First-principles data

formula & space group & method & remark & directionally averaged hole effective mass (harmonic mean) [m_e] \\
\hline
Al$_{5}$N$_{2}$P$_{2}$As & Imm2 & EV93 & doubtful & 0.505 \\